DFT results

With DD-RSH-CAM, we obtain for Li on Ca's site in γ-Ca2SiO4 [Pnma] (site 4a at 0 0 0) (remark: further charges may be stable) a ZPL energy for electron capture by the 0 charge state of 5.47 eV, a structural relaxation energy after a defect of charge 0 captures an electron of 1.61 eV, a mean phonon energy ħω for electron capture at q = 0 of 76 meV, a lower bound on the Huang–Rhys factor S for electron capture in charge state 0 of 21.2, a classical barrier for nonradiative electron capture in the 0 charge state of 2.31 eV and an emission maximum assuming radiative electron capture by a center of charge 0 of 3.86 eV. With r²SCAN+D3(BJ), we obtain for Sc2H2FBr3 [P3m1, #156] a ΔHf of -1.93 eV per atom.